hexagonal Ca2PtGe3 in P6/mmm; r²SCAN; hyperbolic spectral bandwidth Δ(ħω) 0.00 eV; average imaginary part of the interband relative permittivity (800–2500 nm) 19
monoclinic Gd2ZnTiO6 in P21/c; r²SCAN; net spin moment 0.00 μ_B/atom
orthorhombic ZrPd2Cu(100) in Pmmn, 4.6 Å thick; vdW-DF3-opt1; electron work function 4.79 eV
orthorhombic Hf2CuC in Cmcm; r²SCAN; Bader partial charge averaged over Hf sites 1.65 e; Bader partial charge averaged over Cu sites -1.07 e; Bader partial charge averaged over C sites -2.23 e